First-principles data

[PET-OMat, harmonic (on a structure that the potential relaxed and DFT didn't)] Li7U2N6 (Cmmm): first phononic band gap edge ratio from a machine-learned interatomic potential (upper/lower, 1 when there is no gap) = 1, vibrational zero-point energy calculated with a machine learning force field = 61.7 meV per atom, vibrational entropy at 298 K by a learned potential = 286 J/(mol K), lattice specific heat C_v at 298 K (harmonic phonons, ML potential) = 298 J/(mol K)